Simulation summary

LaAuOSe [Cmme] was studied in r²SCAN, where its theoretical band gap equals 1.1 eV. Within r²SCAN, α-strontium germanate is found to have an elastic constant (C46) of 0.6 GPa. Within r2SCAN+rVV10, C₆H₆Cl₅NZr [P2₁/c] is found to have a formation energy of -0.7 eV per atom. Holes in Y3Pd2Si3 [Cmcm] was studied in HSE06+SOC, where its Seebeck coefficient at 600 K (doping 1e+18 per cm³) equals 6 μV/K, its Seebeck coefficient at 600 K (doping 1e+19 per cm³) equals 6 μV/K and its Seebeck coefficient at 600 K (doping 1e+20 per cm³) equals 6 μV/K. Within HSE06, CoNpI₆ [C2/m] is found to have a sizes of the largest moments within atomic spheres (Np) of 3.13 μB and a sizes of the largest moments within atomic spheres (Co) of 2.64 μB. Te-Se-Si-Ge glass (22 at.% Se, 9 at.% Si and 7 at.% Ge, balance Te) was studied in r2SCAN+rVV10 (remark: a learned potential made the glass), where its mean Born charge (Ge) equals 2.35 e, its mean Born charge (Se) equals -1.54 e, its mean Born charge (Si) equals 2.48 e and its mean Born charge (Te) equals -0.09 e. CuGa₃ [P4₂/mnm] was studied in HSE06, where its theoretical band gap equals 0.0 eV. Within r²SCAN, ScPt₂Sn [Cmcm] is found to have a colour CIELAB (L*) of 76, a colour CIELAB (a*) of -3, a colour CIELAB (b*) of 5 and a colour CIELAB (C*) of 6.